| formula | space group | method | result |
|---|---|---|---|
| AlGaTe5 | I-4, #82 | rSCAN | cell volume (14 atoms) 460.7 Å³ |
| LiLa2TaO6 | P21/c | PBEsol | cell volume 254.2 Å³; number of atoms in the cell 20 |
| Ta4Nb2CN5 | Pm, #6 | PBE | cell volume (Z = 1) 139.9 Å³ |
| NaCl-type indium arsenide | - | r²SCAN+rVV10 | cell volume 181.2 Å³; number of formula units Z 4 |